Calculated properties

Crystal & Symmetry & Theory & Result \\
\hline
CaSO$_{4}$ (calcium sulfate) & P-3, No. 147 & r2SCAN & volume of the conventional unit cell (Z = 2) 201.7 Å³; volume per atom 16.81 Å³ \\
CsNaSn$_{2}$ & Pbca, No. 61 & r2SCAN & volume of the conventional unit cell 2561 Å³; number of atoms in the cell 64 \\
Rh18Zn10GeB8 & P4/mbm & r2SCAN & volume of the conventional unit cell 896.9 Å³; number of atoms in the cell 74 \\
TaHf$_{2}$W$_{3}$ & P4/mmm, No. 123 & PET-OMat-S (machine-learned potential) & volume of the conventional unit cell (6 atoms) 108.5 Å³; volume per atom 18.08 Å³ \\